Crystal, Space group, Theory, Result
Al3Sc4N7, R3m, HISS, unit cell volume (hexagonal axes) 415.3 Å³; number of formula units Z 3; volume per atom 9.888 Å³
Al3LiP2Se2, P-4m2, r2SCAN meta-GGA, unit cell volume 173.8 Å³; number of formula units Z 1
La2MgPd3As4, P-4m2, r2SCAN meta-GGA, conventional cell volume (10 atoms) 203.3 Å³; volume per atom 20.33 Å³
CaBiO2Br, P21/m, r2SCAN+rVV10, unit cell volume 206.6 Å³; number of atoms in the cell 10
Lu2AsPO8, I-4m2, DFT-LDA, volume of the conventional unit cell 281.3 Å³; number of atoms in the cell 24; volume per atom 11.72 Å³
Zn4Te3Se, P-43m, PBEsol+D3(BJ), unit cell volume 211.8 Å³; number of formula units Z 1; volume per atom 26.48 Å³
C9H6Br2Cl2N4O2, P-1, r2SCAN+rVV10, cell volume (50 atoms) 619.5 Å³; volume per atom 12.39 Å³
MoHfSi2C4, P3m1, PET-OMat-S (machine-learned potential), cell volume V (Z = 1) 99.80 Å³
BeBrCl, Ima2, r2SCAN+D3(BJ), unit cell volume (12 atoms) 290.8 Å³
Pd5Sn, C2/m, PET-MAD-S 1.6 (machine-learned potential), unit cell volume 188.4 Å³; number of formula units Z 2
α-PbO2-type GeO2, Pbcn, r2SCAN+rVV10, unit cell volume 108.8 Å³; number of formula units Z 4; volume per atom 9.070 Å³
Hf2SiN4, Pnma, r2SCAN meta-GGA, unit cell volume (28 atoms) 334.6 Å³; volume per atom 11.95 Å³
Mn3W2Cl12, C2/m, r2SCAN+U+rVV10, volume of the conventional unit cell 849.0 Å³; number of formula units Z 2; volume per atom 24.97 Å³
AlGaSb2, R3m, r2SCAN meta-GGA, cell volume V (hexagonal axes) 349.9 Å³; number of formula units Z 3
CuBiO2, Pma2, rev-vdW-DF2, cell volume (8 atoms) 133.3 Å³
Ag2MgTeSe4, Imma, r2SCAN meta-GGA, volume of the unit cell 716.3 Å³; number of atoms in the cell 32; volume per atom 22.38 Å³
CdPb2Bi2, I4/mmm, r2SCAN+rVV10, volume of the unit cell (Z = 2) 358.9 Å³; volume per atom 35.89 Å³
TiYSbO6, P-31c, r2SCAN meta-GGA, volume of the unit cell 225.2 Å³; number of atoms in the cell 18; volume per atom 12.51 Å³
B1 indium nitride, -, DFT (PBE), cell volume V (8 atoms) 103.6 Å³; volume per atom 12.95 Å³
Ru2Gd, P6_3/mmc, DFT (PBEsol), unit cell volume 208.1 Å³; number of formula units Z 4
dicobalt carbide (Co2C), Pnnm, PET-OMat-S (machine-learned potential), unit cell volume (Z = 2) 54.81 Å³
AlTa3C2 MAX phase, -, r2SCAN meta-GGA, cell volume V (12 atoms) 158.3 Å³
ordered V2Mo0.75W0.25Ni, I4/mmm, r2SCAN+rVV10, cell volume (32 atoms) 417.0 Å³
NaLiMg2N2, P4/nmm, r2SCAN meta-GGA, conventional cell volume (12 atoms) 146.3 Å³; volume per atom 12.19 Å³